First-principles data

With r²SCAN, we obtain for the YAgSe2 (100) surface [#113] (outermost layer Se, subsurface YAg, from the bulk band edges) a surface IP of 6.0 eV.
With GGA-PBEsol, we obtain for Zn2Cd2S2SeTe [#39] an electron band mass of 0.09 m_0.
With DD-r2SCANH with spin-orbit coupling, we obtain for Sr3ZnON2 [#123] a calculated band-gap energy of 2.4 eV.
With r2SCAN+D3(BJ)-ATM+SOC, we obtain for Zn substituting for Ir (site 1 of 2) in NbIr [Pmma] (1 in 12) (remark: doubtful: it includes the strain energy of another functional's geometry) a substitution energy of 1.0 eV.
With r²SCAN, we obtain for Ca2Pt2In3 [#12] a 3d-projected local density of states at the Fermi level per eV per calcium atom of 0.24, a 5d-projected local density of states at the Fermi level per eV per platinum atom of 0.15, a 5s-projected local density of states at the Fermi level per eV per indium atom of 0.043 and a 5p-projected local density of states at the Fermi level per eV per indium atom of 0.38.
With HSE06 + SOC, we obtain for hole carriers in BaPdF4 [#140] (remark: The holes are so heavy that they may hop rather than move in bands, which the calculation assumes) a Seebeck coefficient at 600 K and a carrier concentration of 1e+18 cm⁻³ of 838 μV K⁻¹, a Seebeck coefficient at 600 K and a carrier concentration of 1e+19 cm⁻³ of 640 μV K⁻¹, a Seebeck coefficient at 600 K and a carrier concentration of 1e+20 cm⁻³ of 441 μV K⁻¹ and a Seebeck coefficient at 600 K and a carrier concentration of 1e+21 cm⁻³ of 239 μV K⁻¹.
Calculations on Ru vacancy in pyrite-type RuS2 [Pa-3] (in the growth that favours it most) with r2SCAN with HSE06 band edges yield a charge-state -2 formation energy (E_F at the VB maximum) of 4.20 eV.
Calculations on Si2H7NS [#9] with RPA@r2SCAN yield a formation energy per atom of -0.2 eV atom⁻¹.
Calculations on Ta3Nb4C7 [R-3m] with r2SCAN+SOC yield a N(E) within ~0.4 eV of E_F of 0.327 states/eV per atom.
Calculations on SrZnIn [#194] with r²SCAN yield a hyperbolic window width of 0.00 eV and an avg. Im ε_inter for λ from 800 to 2500 nm of 20.
With HSE, we obtain for Ca2Al2Se5 [Ima2] (remark: without LO-TO splitting) a highest optical phonon frequency at Γ of 370 cm⁻¹.
Calculations on TiHSeCl [#160] with r2SCAN+rVV10 yield an electron band mass of 1.60 m_0.
With r²SCAN, we obtain for Ba5Y8Zn4O21 [#87] an energy above the convex hull of 0.0 meV per atom, a cohesive energy E_c of 6.01 eV atom⁻¹ and a density of 6.13 g/cm3.
With r2SCAN+rVV10, we obtain for Au3Sn2Sb2 [#12] a shortest Au–Sb bond length of 2.71 Å and a shortest Au–Sn bond length of 2.77 Å.
Calculations on Bi2Se2S [#160] with r2SCAN + SOC (remark: The undoped crystal's own electrons and holes change the coefficient by 10 μV/K or more up to 10¹⁸ per cm³ at 300 K, up to 10¹⁹ at 600 K and up to 10²⁰ at 900 K, and the second set's often at heavier doping and lower temperature too. Those values, of which some even have their sign reversed, hang on the gap, and on giving electrons and holes the same relaxation time. r2SCAN usually makes a gap too narrow. HSE06 gives these bands a gap of 0.38 eV) yield an intrinsic Seebeck coefficient at 300 K of -182 μV K⁻¹ and an intrinsic Seebeck coefficient at 600 K of -103 μV K⁻¹.
Calculations on FrTlF3 [#225] with r2SCAN + SOC yield a valence-band spin splitting of 0.00 meV, a linear-in-k valence-band spin-splitting parameter of 0.00 eV Å, a magnitude of the conduction-band spin splitting of 0.00 meV and a spin-splitting coefficient α for conduction electrons of 0.00 eV Å.